Computed values

1. KAsH (P1): PBEsol unit cell volume (6 atoms) 154.6 Å³
2. CsNbCl6 (F-43m): PBE unit cell volume (Z = 4) 1219 Å³, volume per atom 38.09 Å³
3. SrLa2YRu (P4/mmm): PBEsol unit cell volume 170.8 Å³, number of atoms in the cell 5
4. MnGeO (Cm): r2SCAN unit cell volume (12 atoms) 185.5 Å³
5. LiAgTa2Te6 (C2/m): PBEsol unit cell volume 493.6 Å³, number of formula units Z 2, volume per atom 24.68 Å³
6. aluminum chromium oxide Al3CrO6 (R3): r2SCAN unit cell volume (hexagonal axes, Z = 3) 264.3 Å³
7. zirconium tungsten silicide Zr2WSi2 (P4/mbm): r2SCAN unit cell volume (10 atoms) 170.3 Å³
8. BaRhSi3 (I4mm): SevenNet-0 (machine-learned potential) unit cell volume (10 atoms) 197.3 Å³, volume per atom 19.73 Å³